Calculated properties

(011)-oriented thorium(IV) selenide surface (Pnma, no. 62), terminated by Se over Se and Th by r2SCAN+rVV10 => surface energy σ 0.75 J/m2